{"formula": "EuIrP", "sg": "P213", "xc": "r²SCAN", "vibrational contribution to the free energy at 50 K [meV per atom]": 33, "vibrational contribution to the free energy at 100 K [meV per atom]": 28, "vibrational contribution to the free energy at 200 K [meV per atom]": 6, "vibrational contribution to the free energy at 298 K [meV per atom]": -26, "vibrational contribution to the free energy at 600 K [meV per atom]": -166, "vibrational contribution to the free energy at 1000 K [meV per atom]": -411}
{"formula": "YPd2O4", "sg": "I41/a", "xc": "r²SCAN", "vibrational contribution to the free energy at 50 K [meV per atom]": 64, "vibrational contribution to the free energy at 100 K [meV per atom]": 63, "vibrational contribution to the free energy at 200 K [meV per atom]": 54, "vibrational contribution to the free energy at 298 K [meV per atom]": 37, "vibrational contribution to the free energy at 600 K [meV per atom]": -50, "vibrational contribution to the free energy at 1000 K [meV per atom]": -221}
{"formula": "RbCuC2", "sg": "P42/mmc", "xc": "r²SCAN", "vibrational contribution to the free energy at 50 K [meV per atom]": 67, "vibrational contribution to the free energy at 100 K [meV per atom]": 62, "vibrational contribution to the free energy at 200 K [meV per atom]": 41, "vibrational contribution to the free energy at 298 K [meV per atom]": 11, "vibrational contribution to the free energy at 600 K [meV per atom]": -116, "vibrational contribution to the free energy at 1000 K [meV per atom]": -339}